{"formula": "CaLaAgCu", "sg": "F-43m", "xc": "PET-OMat-S (machine-learned potential)", "arithmetic mean of the Voigt and Reuss shear moduli [GPa]": 21.47, "Young's modulus (Voigt–Reuss–Hill average) [GPa]": 55.92, "c11 [GPa]": 70.96, "c12 [GPa]": 35.34, "c44 [GPa]": 24.31, "isotropic Poisson ratio (VRH)": 0.303}
{"formula": "KMgBi", "sg": "P4/nmm", "case": "electrons", "xc": "HSE06 + spin-orbit coupling", "Seebeck coefficient α for a doping density of 1e+18/cm³ at 600 K [μV/K]": -252, "Seebeck coefficient α for a doping density of 1e+19/cm³ at 600 K [μV/K]": -103}
{"formula": "cubic HfAgCu4", "sg": "F-43m, No. 216", "xc": "LDA", "volume [Å³/atom]": 13.0}
{"formula": "cubic LaRhSi", "sg": "P2_13, No. 198", "xc": "r²SCAN", "DOS at EF [per eV per atom]": 0.31}
{"formula": "tetragonal PtNi2Al", "sg": "I-4m2, No. 119", "xc": "HSE06", "remark": "doubtful", "volume [Å³/atom]": 12.7}
{"formula": "hexagonal Ba2Cu2BiAs", "sg": "P-6m2, No. 187", "case": "pressure: 1 GPa", "xc": "LDA", "DOS near EF (about ±0.4 eV) [states/eV per atom]": 0.236}
{"formula": "hexagonal lithium niobite", "sg": "P6_3/mmc, No. 194", "case": "ε_[1-100] = +3%, uniaxial", "xc": "r²SCAN", "electron band mass [m0]": 1.17}
{"formula": "Cs3KMoWO8", "sg": "P3m1", "xc": "GGA-PBEsol", "calculated electronic band gap [eV]": 4.68}
{"formula": "monoclinic Pt3P2", "sg": "C2/c, No. 15", "xc": "r²SCAN", "average interband ε₂ between 800 and 2500 nm": 44}
{"formula": "monoclinic TiNbO4", "sg": "Cm, No. 8", "case": "neutral oxygen-site vacancy (V(O)) (site 8 of 9), 36-atom supercell, referenced to the pure elements", "xc": "r²SCAN", "formation enthalpy [eV]": 5.96}
{"formula": "triclinic C6H10N4O4", "sg": "P-1, No. 2", "xc": "r²SCAN+rVV10", "shear modulus G [GPa]": 8.6, "Young's modulus (Y) [GPa]": 22.1, "Poisson's ratio": 0.29, "density [g/cc]": 1.64, "bulk modulus (K) [GPa]": 15.4, "elastic anisotropy (universal index)": 7.3}
{"formula": "rhombohedral Ta7Mo", "sg": "R-3m, No. 166", "xc": "r²SCAN", "DOS near EF (about ±0.2 eV) [states/eV per atom]": 1.093}